crystal & symmetry & case & theory & result \\
\hline
Mn7CdO12 & Im-3 & neutral Mn vacancy (6-fold site), 40-atom cell, from the pure elements & r2SCAN+rVV10 & E$_f$ 4.52 eV \\
Sc2AgAuSn2 & Pm & - & r²SCAN & calculated energy band gap 0.00 eV \\
tetragonal AuPd$_2$ & No. 139 & - & LDA+SOC & electronic DOS in a window of about ±0.2 eV centered on the Fermi energy 1.309 states/eV per atom; mean carrier speed at the Fermi energy 2.957 10⁵ m/s \\
trigonal ZrCdBr$_6$ & No. 163 & - & r2SCAN+rVV10 shifted to the HSE06 gap & photon energy at which the direct absorption coefficient reaches 1 μm⁻¹ 3.64 eV; calculated absorption edge offset above E$_g$ 0.02 eV; photon energy at which the direct absorption coefficient reaches 10 μm⁻¹ 3.78 eV; α$_{direct}$ at λ = 589 nm 0.00 per μm; photovoltaic efficiency limit of a 0.5 μm film from direct optical transitions 0.7 % \\